Calculated properties

## Sc3Co2Zn3 (P-62m), neutral Zn vacancy, 24-atom cell
HSE06 hybrid DFT results
density of states within about 0.4 eV of the Fermi level: 0.535 states/eV per atom